First-principles data

yttrium orthoscandate (YScO3) [R3c]; PBEsol, harmonic; ratio of the lowest phonon gap's upper edge to its lower (1 if there is no gap) by PBEsol: 1.09; zero-point energy by PBEsol: 62.4 meV per atom; vibrational entropy at 298 K by PBEsol: 94.0 J/(mol K); harmonic heat capacity at 298 K by PBEsol: 98.5 J/(mol K)